Calculated properties

r2SCAN+rVV10 predicts that Cs6Au2BrCl3 (space group C2/m) has an electron mass parallel to the b-axis of 0.57 m₀, a m$_e$* at 6° from the ab-plane normal of 0.71 m₀ and an electron mass 6° off the a-axis of 1.1 m₀.

r2SCAN+U gives HoMnTeO$_6$ (space group C2/c) an electron mass parallel to the b-axis of 6.8 m₀ and an electron m* at 20° relative to [101] of 23 m₀.

r2SCAN+rVV10 gives TaTe$_2$Br$_6$ (space group P$\bar{1}$) an electron mass 2° off the a-axis of 1.2 m₀, a m$_e$* at 8° from the ab-plane normal of 9.4 m₀ and an electron effective mass at 9° from the b axis of 38 m₀.

r2SCAN+U predicts that TiTaO4 (space group P21/c) has an electron effective mass along c of 0.40 m₀, an electron mass parallel to the b-axis of 0.89 m₀ and an electron effective mass perpendicular to the bc plane of 13 m₀.

r2SCAN+rVV10 predicts that cesium antimonide (Cs$_3$Sb) (space group P6$_3$/mmc) has an electron effective mass in the ab plane of 0.26 m₀ and an electron effective mass along c of 0.20 m₀.

r²SCAN predicts that Rb$_2$LiNd(BO$_3$)$_2$ (space group Pbcm) has an electron effective mass along c of 0.46 m₀, a m$_e$*[100] of 0.55 m₀ and an electron mass parallel to the b-axis of 0.55 m₀.

r²SCAN gives Ca$_6$Rh$_5$O$_{15}$ (space group R32) an electron effective mass in the ab plane of 20 m₀ and an electron effective mass along c of 9.8 m₀.

r²SCAN gives La2ZnSnS5 (space group Cmc21) a m$_e$*[100] of 0.68 m₀, an electron effective mass along c of 1.3 m₀ and an electron mass parallel to the b-axis of 1.9 m₀.

r2SCAN+rVV10 gives RbAgCu$_2$Cl$_4$ (space group I222) a m$_e$*[100] of 0.45 m₀, an electron mass parallel to the b-axis of 0.64 m₀ and an electron effective mass along c of 0.69 m₀.

r2SCAN+rVV10 predicts that FrRbTl$_2$Cl$_8$ (space group I$\bar{4}$) has an electron effective mass in the ab plane of 0.82 m₀ and an electron effective mass along c of 0.93 m₀.

r²SCAN predicts that NaCmMo$_2$O$_8$ (space group I$\bar{4}$) has an electron effective mass in the ab plane of 1.6 m₀ and an electron effective mass along c of 26 m₀.

r2SCAN+rVV10 predicts that Cu$_9$In$_{11}$Se$_{20}$ (space group I$\bar{4}$) has an electron effective mass in the ab plane of 1.1 m₀ and an electron effective mass along c of 0.98 m₀.

r²SCAN predicts that CsNa$_2$AuO$_2$ (space group Pnnm) has an electron effective mass along c of 0.34 m₀, a m$_e$*[100] of 0.52 m₀ and an electron mass parallel to the b-axis of 12 m₀.

r2SCAN+rVV10 gives CdIn$_2$Po$_4$ (space group I$\bar{4}$) an electron effective mass in the ab plane of 0.037 m₀ and an electron effective mass along c of 0.080 m₀.

r2SCAN+rVV10 predicts that CsPbHoBr$_6$ (space group P312) has an electron effective mass in the ab plane of 1.4 m₀ and an electron effective mass along c of 2.2 m₀.

r²SCAN gives Na6Zn(SO4)4·2H2O (space group P-1) an electron m* at 19° relative to [110] of 0.51 m₀, an electron m* at 13° relative to [111] of 0.54 m₀ and an electron m* at 27° relative to [1$\bar{1}$0] of 0.55 m₀.

r²SCAN predicts that Cu$_2$HfS$_3$ (space group C2/m) has an electron mass parallel to the b-axis of 0.41 m₀, an effective electron mass at 18° to the a* axis of 1.1 m₀ and an effective electron mass at 18° to the c direction of 2.5 m₀.

r2SCAN+rVV10 predicts that C13H14Cl2CoN2 (space group P21/m) has a m$_e$*[100] of 7.1 m₀ and an electron mass parallel to the b-axis of 7.2 m₀.

r2SCAN+rVV10 predicts that GdDyS$_2$Br$_2$ (space group Pmm2) has an electron mass parallel to the b-axis of 3.9 m₀, a m$_e$*[100] of 6.7 m₀ and an electron effective mass along c of 24 m₀.

r2SCAN+rVV10 predicts that Cs2HgGeS4 (space group C2) has a m$_e$* at 5° from the ab-plane normal of 0.33 m₀, an electron mass 5° off the a-axis of 0.74 m₀ and an electron mass parallel to the b-axis of 0.89 m₀.

r²SCAN predicts that Zr$_2$CoRhAs$_2$ (space group Pm) has a m$_e$*[100] of 1.5 m₀, an electron mass parallel to the b-axis of 2.4 m₀ and a conduction-band effective mass normal to the (001) plane of 23 m₀.

r²SCAN gives Cs$_4$RhO$_5$ (space group I4) an electron effective mass in the ab plane of 20 m₀.

r²SCAN predicts that Rb2Mg2TeO6 (space group C2/m) has an effective electron mass at 7° to the a* axis of 0.44 m₀, an electron mass parallel to the b-axis of 0.46 m₀ and an effective electron mass at 7° to the c direction of 0.58 m₀.

r2SCAN+rVV10 predicts that Bi$_5$Nb$_3$O$_{15}$ (space group Pnc2) has an electron effective mass along c of 0.58 m₀ and an electron mass parallel to the b-axis of 0.59 m₀.

r2SCAN+U predicts that FeGa$_2$F$_9$ (space group P$\bar{3}$m1) has an electron effective mass in the ab plane of 46 m₀.

r2SCAN+U gives Rb2U3MoO12 (space group C2/m) an electron mass 2° off the a-axis of 3.6 m₀, an electron mass parallel to the b-axis of 7.9 m₀ and a m$_e$* at 2° from the ab-plane normal of 40 m₀.

r2SCAN+rVV10 gives CIPS (CuInP2S6) (space group Cc) an electron mass 10° off the a-axis of 0.26 m₀, an electron mass parallel to the b-axis of 0.29 m₀ and a m$_e$* at 10° from the ab-plane normal of 0.88 m₀.

r2SCAN+U predicts that yttrium chromate(V) (YCrO$_4$) (space group P2$_1$/c) has an effective electron mass at 8° to the c direction of 3.1 m₀, an electron mass parallel to the b-axis of 4.7 m₀ and an effective electron mass at 8° to the a* axis of 16 m₀.

r²SCAN predicts that YZnB$_5$O$_{10}$ (space group P2$_1$/c) has an effective electron mass at 8° to the c direction of 0.63 m₀, an electron mass parallel to the b-axis of 0.74 m₀ and an effective electron mass at 8° to the a* axis of 0.86 m₀.

r²SCAN predicts that CaDyCuSe$_3$ (space group Cmcm) has a m$_e$*[100] of 0.35 m₀, an electron effective mass along c of 1.1 m₀ and an electron mass parallel to the b-axis of 1.4 m₀.

r²SCAN predicts that YTa$_3$N$_6$ (space group P2$_1$/m) has an electron mass parallel to the b-axis of 0.43 m₀, an effective electron mass at 12° to the a* axis of 0.49 m₀ and an effective electron mass at 12° to the c direction of 3.6 m₀.

r2SCAN+U gives CaNi2O4 (space group P2/c) an electron mass parallel to the b-axis of 1.6 m₀, an effective electron mass at 16° to the c direction of 1.7 m₀ and an effective electron mass at 16° to the a* axis of 7.4 m₀.